- hafnium zirconium nitride HfZrN (P3m1, No. 156): DFT-r2SCAN Hf-site Vzz -1.74 ×10²¹ V/m², EFG asymmetry (Hf) 0.00, modulus of the hafnium nuclear quadrupole coupling e²Qq/h 141 MHz, maximum hafnium nuclear quadrupole resonance (NQR) frequency 30.3 MHz, Zr-site Vzz -0.96 ×10²¹ V/m², EFG asymmetry (Zr) 0.00